## MgS (space group P63mc)
MACE-MPA-0 (machine-learned potential) results
volume of the conventional unit cell: 743.2 Å³
number of formula units Z: 16

## PbGeO4 (space group Cmmm)
SevenNet-0 (machine-learned potential) results
volume of the conventional unit cell (12 atoms): 145.1 Å³

## trigonal ordered Hf<sub>0.5</sub>Ti<sub>0.5</sub>N (space group P-3m1)
SevenNet-0 (machine-learned potential) results
volume of the conventional unit cell (8 atoms): 85.66 Å³

## Al4SiC4 (space group P63mc)
PET-OMAD-S+D3(BJ) (machine-learned potential) results
volume of the conventional unit cell (Z = 2): 197.9 Å³

## Sn2GeSeTe2 (space group P3m1)
PET-MAD-S 1.6 (machine-learned potential) results
volume of the conventional unit cell (12 atoms): 356.9 Å³

## tetragonal KMgBi (space group P4/nmm)
PBEsol+D3(BJ) results
volume of the conventional unit cell: 184.4 Å³
number of atoms in the cell: 6

## Ge3P2As (space group C2/m)
PET-OMAD-S (machine-learned potential) results
volume of the conventional unit cell: 498.5 Å³
number of formula units Z: 4

## orthorhombic Mg<sub>2</sub>Sc<sub>2</sub>Ni (space group Fmmm)
HSE12s results
remark: doubtful: the k-mesh, or the interpolation on it, may be too coarse
volume of the conventional unit cell (Z = 4): 409.3 Å³

## tetragonal BaSrLu<sub>2</sub>O<sub>5</sub> (space group P4/mmm)
HSE06 results
volume of the conventional unit cell (Z = 1): 147.5 Å³

## Li13Ni2N5 (space group P-3m1)
r2SCAN results
volume of the conventional unit cell (20 atoms): 215.0 Å³

## TiSiO4 (space group Cmmm)
PBE results
volume of the conventional unit cell (Z = 2): 112.5 Å³

## cubic ScZrRuRh (space group F-43m)
r2SCAN results
volume of the conventional unit cell: 271.1 Å³
number of formula units Z: 4
volume per atom: 16.94 Å³

## Pd3CuAl6 (space group P-3m1)
r2SCAN results
volume of the conventional unit cell: 156.9 Å³
number of atoms in the cell: 10

## rhombohedral ErAl<sub>3</sub>Ge<sub>3</sub> (space group R-3)
HSE06 results
volume of the conventional unit cell (hexagonal axes): 906.8 Å³
number of formula units Z: 6

## cubic MnPt<sub>2</sub>Ga (space group Fm-3m)
OFR2 results
volume of the conventional unit cell (Z = 4): 231.8 Å³

## Al3Sb2Bi (space group I-4m2)
LDA results
volume of the conventional unit cell: 350.9 Å³
number of formula units Z: 2
volume per atom: 29.24 Å³

## trigonal Hg<sub>3</sub>Zn<sub>3</sub>Se<sub>4</sub>Te<sub>2</sub> (space group P3m1)
SevenNet-0 (machine-learned potential) results
volume of the conventional unit cell (12 atoms): 348.1 Å³

## Cl3H4PPb (space group R3)
LDA results
volume of the conventional unit cell (hexagonal axes): 509.2 Å³
number of formula units Z: 3

## chalcopyrite copper gallium selenide
PBE results
volume of the conventional unit cell (16 atoms): 373.7 Å³

## hexagonal K<sub>3</sub>Pt<sub>4</sub>Au<sub>11</sub> (space group P6/mmm)
r2SCAN results
volume of the conventional unit cell: 374.4 Å³
number of atoms in the cell: 18

## orthorhombic ZrTiH<sub>2</sub> (space group Pmmm)
PET-OMAD-S (machine-learned potential) results
volume of the conventional unit cell: 45.02 Å³
number of formula units Z: 1

## cubic ordered Ba<sub>0.75</sub>Ca<sub>0.25</sub>Br<sub>2</sub> (space group P-43m)
r2SCAN results
volume of the conventional unit cell (12 atoms): 444.6 Å³

## U4Zr5C9 (space group I4/mmm)
PBEsol results
volume of the conventional unit cell (36 atoms): 493.9 Å³

## trigonal SrFe<sub>4</sub>O<sub>7</sub> (space group P-31c)
r2SCAN+U results
volume of the conventional unit cell: 309.8 Å³
number of formula units Z: 2

## cubic TaNb<sub>3</sub> (space group Fm-3m)
PBEsol results
volume of the conventional unit cell: 280.5 Å³
number of formula units Z: 4

## hexagonal Nb<sub>5</sub>Zn (space group P-62m)
r2SCAN results
volume of the conventional unit cell (6 atoms): 106.7 Å³

## CaTiBr6 (space group R3)
rev-vdW-DF2 results
volume of the conventional unit cell (hexagonal axes, Z = 3): 735.6 Å³
volume per atom: 30.65 Å³

## triclinic MgNiIn<sub>4</sub>Al<sub>4</sub>F<sub>30</sub> (space group P-1)
r2SCAN+rVV10 results
volume of the conventional unit cell: 468.0 Å³
number of formula units Z: 1
volume per atom: 11.70 Å³

## tetragonal MgTa<sub>2</sub>Pt<sub>9</sub> (space group P4/mmm)
r2SCAN results
volume of the conventional unit cell: 186.2 Å³
number of formula units Z: 1

## hexagonal AgAl (space group P-6m2)
PBEsol results
volume of the conventional unit cell: 32.45 Å³
number of atoms in the cell: 2

## monoclinic Pb<sub>3</sub>ZnSSe<sub>3</sub> (space group Cm)
r2SCAN results
volume of the conventional unit cell: 455.9 Å³
number of atoms in the cell: 16
volume per atom: 28.50 Å³

## tetragonal CuAl<sub>6</sub> (space group I4/mmm)
PBEsol results
volume of the conventional unit cell (Z = 2): 214.5 Å³
volume per atom: 15.32 Å³